Simulation summary

Al4BAs3Bi2 (R3m, No. 160) by PET-OMat-S (machine-learned potential) -> C44 24.90 GPa, Poisson's ratio (Voigt–Reuss–Hill average) 0.311, polycrystalline longitudinal sound velocity 4.109 km/s, aggregate shear-wave velocity V_S 2.154 km/s, Debye temperature from elastic wave velocities 244.5 K
MgTiIrGa (F-43m), +2% uniaxial strain along [111] by r2SCAN meta-GGA -> energy relative to the unstrained structure 4.678 meV atom⁻¹, uniaxial stress (tension positive) 5.044 GPa
Au(O2)F (C2221) by r²SCAN+rVV10 -> enthalpy of formation -0.36 eV atom⁻¹
Co8V (I4/mmm, No. 139) by r²SCAN + spin-orbit coupling -> spin part of the magnetisation 1.37 T